Calculated properties

Ca$_{2}$Rh$_{4}$PdSb$_{3}$ (P$\bar{4}$m2, no. 115) by DFT-r2SCAN => unsigned quadrupole coupling constant (QCC) of Pd 24.6 MHz, position of the highest-frequency peak in the palladium NQR spectrum 7.38 MHz
HfSiO4 (I41/amd), P on Si's site next to interstitial H by DFT-HSE06 (remark: some electrons of P_Si–H_i(-4) may be the host's own) => magnetic moment (q = -4) 0 μ_B
Mn4O(PO4)2 (P21/c) by r²SCAN+U => V/N 12 Å³/atom
Zn$_{16}$SbSe$_{15}$ (Cm, no. 8), (001) facet by DFT-PBEsol => E$_{surf}$ 0.4 J m⁻²
Hf$_{2}$AgZn$_{16}$ (R3m, no. 160) by DFT-r2SCAN => DOS at E$_{F}$ 0.21 per eV per atom
Al6Sn5 (R-3c) by DFT-r2SCAN => calculated energy band gap 0.4 eV
orthorhombic SrCuCo2F8(100) surface (Cmmm), film thickness 10.2 Å by HISS => max. atomic spin moment m$_{s}$ 2.747 μ_B
EuBS3O12 (C2/c) by DFT-r2SCAN => ΔE$_{f}$ -1.9 eV atom⁻¹